- Ga<sub>4</sub>LiNa<sub>3</sub>Se<sub>6</sub> (C2/m): r2SCAN+rVV10 unit cell volume 648.8 Å³, number of formula units Z 2, volume per atom 23.17 Å³
- C (Cmcm): DFT-PBEsol unit cell volume (24 atoms) 145.9 Å³
- N<sub>4</sub>ScTi<sub>4</sub> (I4/m): DFT-PBEsol unit cell volume (18 atoms) 192.6 Å³
- As<sub>3</sub>In<sub>7</sub>P<sub>2</sub>Sb<sub>2</sub> (R3m): PET-OMat-S (machine-learned potential) unit cell volume (hexagonal axes) 1286 Å³, number of formula units Z 3, volume per atom 30.61 Å³
- Ge<sub>4</sub>Hf<sub>3</sub>NbPt<sub>4</sub> (Pm): MACE-MPA-0 (machine-learned potential) unit cell volume (12 atoms) 201.2 Å³, volume per atom 16.76 Å³
- Sr8Ir4Fe3Co (R3m): DFT (r2SCAN) unit cell volume (hexagonal axes) 1490 Å³, number of formula units Z 3
- F<sub>4</sub>GaH<sub>2</sub>K<sub>3</sub> (C2/m): r2SCAN+rVV10 unit cell volume 308.5 Å³, number of atoms in the cell 20
- HfSe<sub>4</sub>Sr<sub>2</sub> (P2<sub>1</sub>/m): MACE-MPA-0+D3(BJ) (machine-learned potential) unit cell volume (14 atoms) 413.4 Å³